Calculated properties

gold indium antimonide Au3InSb2 [I4/mmm], (100) face, film thickness 5.9 Å by r²SCAN+SOC (remark: doubtful: it includes the strain energy of another functional's geometry) => specific surface energy 0.65 J m⁻²
potassium lutetium sulfide KLuS2 [R-3m], (10-14) face, terminated by S over KLu by r2SCAN => specific surface energy 0.45 J m⁻²